PbSnTe2 (R3m), Sn vacancy, in the growth that favours it most by r2SCAN+rVV10 with HSE06 band edges → formation energy with Fermi level at valence band top (charge 0) 0.18 eV, formation energy with Fermi level at valence band top (charge -1) 0.19 eV, formation energy with Fermi level at valence band top (charge -2) 0.21 eV
Mg$_2$ZnO$_3$ (Cmc2$_1$), Li on the Mg site, in the growth environment that most promotes this defect by r2SCAN with HSE06 band edges (remark: further charges may be stable) → formation energy with Fermi level at valence band top (charge +1) 1.92 eV, formation energy with Fermi level at valence band top (charge 0) 1.31 eV, formation energy with Fermi level at valence band top (charge -1) 2.83 eV
AgGa$_2$AsSe$_2$ (I$\bar{4}$m2), Gd on the Ag site, in the growth environment that most promotes this defect by r2SCAN+rVV10 with HSE06 band edges (remark: further charges may be stable) → formation energy with Fermi level at valence band top (charge 0) 2.56 eV
PdSO4 (C2/c), interstitial Li, in the growth that favours it most by r2SCAN with HSE06 band edges (remark: further charges may be stable) → formation energy with Fermi level at valence band top (charge +1) -0.36 eV, formation energy with Fermi level at valence band top (charge 0) 1.54 eV
Cs$_2$Ac$_2$ZrSe$_6$ (C2/m), Ac-on-Cs antisite, in the growth environment that most promotes this defect by r2SCAN+rVV10 with HSE06 band edges (remark: further charges may be stable) → formation energy with Fermi level at valence band top (charge +2) -2.15 eV, formation energy with Fermi level at valence band top (charge +1) -0.06 eV
ilmenite-type calcium metastannate, Al on the Sn site, in the growth environment that most promotes this defect by r2SCAN with HSE06 band edges → formation energy with Fermi level at valence band top (charge +2) 1.12 eV
RhGeTe$_3$ (R$\bar{3}$), interstitial H atom, in the growth environment that most promotes this defect by r2SCAN+rVV10 with HSE06 band edges → formation energy with Fermi level at valence band top (charge +1) 1.35 eV, formation energy with Fermi level at valence band top (charge 0) 1.69 eV, formation energy with Fermi level at valence band top (charge -1) 2.12 eV
diantimony triselenide (C2/m), O on the Se site, 4i site, fractional coordinates 0.12, 0, 0.96, growth regime where this defect forms most readily by r2SCAN+rVV10 with HSE06 band edges → formation energy with Fermi level at valence band top (charge +2) 1.28 eV, formation energy with Fermi level at valence band top (charge 0) 0.85 eV
La$_3$Cu$_3$Sb$_4$ (I$\bar{4}$3d), Te on the Sb site, in the growth environment that most promotes this defect by r2SCAN with HSE06 band edges → formation energy with Fermi level at valence band top (charge +1) 0.27 eV, formation energy with Fermi level at valence band top (charge 0) 0.80 eV
beta-silver aluminium oxide, O vacancy, lattice site 4a (0.03 0.57 0.31), host decomposition products as atomic reservoirs by r2SCAN with HSE06 band edges (remark: further charges may be stable) → formation energy with Fermi level at valence band top (charge 0) 4.25 eV
Ba3W2O9 (R-3c), F on O's site, site 18e at 0.85 0 0.25, in the growth that favours it most by r2SCAN with HSE06 band edges (remark: further charges may be stable) → formation energy with Fermi level at valence band top (charge +1) -2.72 eV
BeP2 (C2/c), Be vacancy, site 8f at 0.08 0.19 0.08, in the growth that favours it most by r2SCAN with HSE06 band edges (remark: further charges may be stable) → formation energy with Fermi level at valence band top (charge -1) 2.62 eV, formation energy with Fermi level at valence band top (charge -2) 4.09 eV
Ba3Sc(CO3)F7 (Cmcm), S on F's site, site 16h at 0.12 0.24 0.5, in the growth that favours it most by r2SCAN with HSE06 band edges (remark: further charges may be stable) → formation energy with Fermi level at valence band top (charge 0) 2.84 eV, formation energy with Fermi level at valence band top (charge -1) 5.56 eV
AgCuGeSe$_3$ (Cc), Se interstitial, in the growth environment that most promotes this defect by r2SCAN with HSE06 band edges (remark: further charges may be stable) → formation energy with Fermi level at valence band top (charge 0) 2.09 eV
defect chalcopyrite HgAl$_2$Se$_4$, Al vacancy, Wyckoff position 2b at (0, 0, 0.5), most favourable chemical potential limit for the defect by r2SCAN with HSE06 band edges (remark: further charges may be stable) → formation energy with Fermi level at valence band top (charge +3) -0.20 eV, formation energy with Fermi level at valence band top (charge +2) 0.42 eV, formation energy with Fermi level at valence band top (charge +1) 1.33 eV, formation energy with Fermi level at valence band top (charge 0) 2.58 eV, formation energy with Fermi level at valence band top (charge -1) 3.69 eV, formation energy with Fermi level at valence band top (charge -2) 5.04 eV
ordered Sn$_{0.5}$Ge$_{0.5}$O$_2$ (I4$_1$md), Ho on the Sn site, in the growth environment that most promotes this defect by r2SCAN with HSE06 band edges (remark: further charges may be stable) → formation energy with Fermi level at valence band top (charge +1) 3.75 eV, formation energy with Fermi level at valence band top (charge 0) 3.37 eV, formation energy with Fermi level at valence band top (charge -1) 4.21 eV